DFT results

r²SCAN+rVV10 predicts that RhPtAu2Bi6 (P21/c) has a V_zz(Rh) of -1.86 ×10²¹ V/m² and a Rh quadrupolar asymmetry parameter η_Q of 0.61.
r²SCAN+U+rVV10 predicts that the (1 0 0) NaWO2F5 surface (Fmm2) has a surface energy γ of 0.15 J m-2.
DFT (r2SCAN) gives RhRuSrP2 (I-4m2) a formation energy per atom of -1.09 eV atom⁻¹.
DFT (r2SCAN) predicts that V_Ba^{×} in InPt4Ba (F-43m) (24-atom supercell, referenced to the pure elements) has a formation enthalpy of 1.97 eV.